Computed values

1. MgGaVO4 [Imma]: r²SCAN+U (remark: has imaginary modes) largest imaginary phonon frequency -268 cm^-1, maximum phonon frequency 752 cm^-1, highest long-wavelength LO phonon frequency ωLO 752 cm^-1
2. lithium ammonium sulphate [Pna21]: r2SCAN meta-GGA (remark: has imaginary modes) largest imaginary phonon frequency -62 cm^-1, maximum phonon frequency 3472 cm^-1, highest long-wavelength LO phonon frequency ωLO 3472 cm^-1
3. CaGeF6 [Fm-3m]: r2SCAN meta-GGA (remark: has imaginary modes) largest imaginary phonon frequency -36 cm^-1, maximum phonon frequency 692 cm^-1, highest long-wavelength LO phonon frequency ωLO 692 cm^-1
4. MnN2F4 [C2/m]: r²SCAN+U+rVV10 (remark: has imaginary modes) largest imaginary phonon frequency -36 cm^-1, maximum phonon frequency 2420 cm^-1
5. CuCoP2O7 [P1]: r²SCAN+U (remark: has imaginary modes) largest imaginary phonon frequency -51 cm^-1, maximum phonon frequency 1211 cm^-1, highest long-wavelength LO phonon frequency ωLO 1211 cm^-1
6. Bi3RuO7 [C2221]: r2SCAN meta-GGA (remark: has imaginary modes) largest imaginary phonon frequency -145 cm^-1